DFT results

formula; symmetry; system; method; remark; result
tetragonal NiCoMoS₄; P4̄m2; -; r2SCAN+rVV10; -; "density 5.26 g/cm³; energy above competing phases 43 meV/atom; cohesive energy 4.70 eV/atom; states at Fermi level 0.43 per eV per atom"
tetragonal Ta₃W₂; I4/mmm; -; r2SCAN; -; "elastic constant (C11) 352 GPa; elastic constant (C12) 182 GPa; elastic constant (C13) 190 GPa; elastic constant (C33) 345 GPa; elastic constant (C44) 56.6 GPa; elastic constant (C66) 53.5 GPa"
triclinic C₆H₃O₃NI₂; P1̄; -; r2SCAN+rVV10; -; calculated least direct gap with spin-orbit coupling 1.82 eV
orthorhombic In₂AlSb₃; Imm2; -; HSE06@PBE; -; calculated band gap 0.78 eV
Y3As2Bi; P-3m1; P-3m1 order with 17% unlike pairs; PBEsol; -; energy of formation -1.36 eV per atom
Cu2InGe; P21/m; -; r2SCAN; -; energy of formation 0.04 eV per atom
cubic Mg₃BiN; Pm3̄m; mobile electrons; r2SCAN with spin–orbit coupling; The undoped crystal's own electrons and holes change the coefficient by 10 μV/K or more up to 10¹⁸ per cm³ at 900 K, and the second set's often at heavier doping and lower temperature too. Those values hang on the gap, and on giving electrons and holes the same relaxation time. r2SCAN usually makes a gap too narrow. HSE06 gives these bands a gap of 0.80 eV; "highest power factor over relaxation time (300 K) 7.6 ×10¹⁰ W/(m K² s); highest power factor over relaxation time (600 K) 28 ×10¹⁰ W/(m K² s); highest power factor over relaxation time (900 K) 59 ×10¹⁰ W/(m K² s)"
trigonal NaTlTcBr₆; P3̄1c; -; r2SCAN+rVV10; -; "mean Bader charge (Na) 0.87 e; mean Bader charge (Tl) 0.73 e; mean Bader charge (Tc) 1.44 e; mean Bader charge (Br) -0.51 e"
tetragonal SrLaSn₂; P4/mmm; -; r2SCAN; -; calculated band gap with spin-orbit coupling 0.00 eV
monoclinic IrAgZn₄; C2/m; -; r2SCAN; -; states at the Fermi level 0.29 per eV per atom
rhombohedral AgInSe₂; R3̄m; mobile electrons; r2SCAN with spin–orbit coupling; The undoped crystal's own electrons and holes change the coefficient by 10 μV/K or more up to 10²⁰ per cm³ at 300 K, up to 10²⁰ at 600 K and up to 10²⁰ at 900 K, and the second set's often at heavier doping and lower temperature too. Those values, of which some even have their sign reversed, hang on the overlap, and on giving electrons and holes the same relaxation time. r2SCAN can close a real gap. HSE06 gives these bands a gap of 0.15 eV; "Seebeck coefficient at 300 K (doping 1e+18 per cm³) 33 μV/K; Seebeck coefficient at 300 K (doping 1e+19 per cm³) 31 μV/K; Seebeck coefficient at 300 K (doping 1e+20 per cm³) 8 μV/K; Seebeck coefficient at 300 K (doping 1e+21 per cm³) -20 μV/K"
Mg5ZnO6; C2/m; Cl on O's site, site 8j at 0.25 0.17 0.25, in the growth that favours it most; r2SCAN with HSE06 band edges; -; "formation energy with Fermi level at valence band top (charge +1) 0.03 eV; formation energy with Fermi level at valence band top (charge 0) 5.49 eV"
cubic ZrOS; -; neutral zirconium vacancy, Zr-rich; r2SCAN; -; defect formation energy 11.39 eV
P4/nmm BiOBr(001) on I-42m Cu2CdSiTe4(001); -; -; r2SCAN+rVV10; -; "work of separation 0.21 J/m²; shortest distance across 3.17 Å"
orthorhombic LaYGaSi; Amm2; -; HSE06; -; energy of formation -0.81 eV per atom
tetragonal Sc₃RhCo₂; P4/mmm; -; HSE06; -; net moment 0.09 μB per atom